First-principles data

- Hg2Mg2SSe3 (space group P3m1): PET-OMAD-S (machine-learned potential) formation energy -0.7 eV per atom
- Mg2O4Pd (space group Cmmm), conduction-band electrons: HSE06+SOC highest power factor over relaxation time (300 K) 18 ×10¹⁰ W/(m K² s), highest power factor over relaxation time (600 K) 46 ×10¹⁰ W/(m K² s), highest power factor over relaxation time (900 K) 68 ×10¹⁰ W/(m K² s)
- BrClPb (space group Pnma): r²SCAN+rVV10 field gradient Vzz (Cl) -3.38 ×10²¹ V/m², field gradient's asymmetry (Cl) 0.28, quadrupole coupling size (Cl) 6.68 MHz, highest NQR line (Cl) 3.38 MHz
- RbTmZnTe3 (space group Cmcm): r²SCAN+rVV10 (remark: 4f levels left out) energy above hull 0.0 meV/atom, density 5.87 g/cm³, formation energy with spin-orbit coupling -1.253 eV/atom
- YNbO4(010) [C2/c]/B4C(010) [Cm] junction: r²SCAN+rVV10 with HSE06 band edges valence offset (film less substrate) -2.79 eV, conduction offset (film less substrate) -1.39 eV
- film of YSi2(001) [I41/amd] on BaMg2P2(10-11) [P-3m1]: r²SCAN+rVV10 (remark: this method failed a lab check: work of separation) work of separation 0.98 J/m²
- Co4InTi5 (space group P4/mmm): DFT (r2SCAN) magnetisation 0.33 T, spin polarisation at Fermi level 37 %
- URe3O12 (space group Im-3m): DFT (r2SCAN) volume 14 Å³ per atom
- BaF8Y2 (space group C2/m), conduction-band electrons: r²SCAN+SOC highest power factor over relaxation time (300 K) 7.9 ×10¹⁰ W/(m K² s), highest power factor over relaxation time (600 K) 18 ×10¹⁰ W/(m K² s), highest power factor over relaxation time (900 K) 26 ×10¹⁰ W/(m K² s)
- AuMoV2 (space group P4/nmm): r²SCAN-L density of states within about 0.2 eV of the Fermi level 0.841 states/eV per atom
- Al2AmCeO6 (space group Imm2): hybrid DFT (HSE06) calculated band gap 1.9 eV
- Cu3FeS4 (space group I-42m), (112) surface, ending in 0.5 S (out of 4 S) over Cu3Fe: DFT (r2SCAN) work function 5.8 eV
- CsVOF4 (space group Pnma): DFT (r2SCAN) (remark: has imaginary modes) electronic permittivity 2.40, refractive index 1.55, birefringence 0.018, reflectance below the gap 0.046, electronic polarisability 9.23 Å³ per formula unit, highest polar longitudinal frequency 1086 cm-1
- Na2RbSe4Ta(100) slab (space group I-42m), 11.3-Å-thick slab: DFT (r2SCAN) surface energy 0.2 J/m²
- Nb8Pt (space group I4/mmm): DFT (r2SCAN) unscreened plasma energy of free electrons 5.21 eV, least unscreened plasma energy over polarisations 4.83 eV, lowest plasmon 11.16 eV, plasmonic quality −ε1/ε2 at 633 nm 0.42, sunlight absorbed by an opaque piece 31 %, daylight through a 10 nm film 18 %
- In5La9Ru4 (space group I4/mmm), Ru_i^{0}, supercell size: 36 atoms: DFT (r2SCAN) largest shift of a host atom 0.614 Å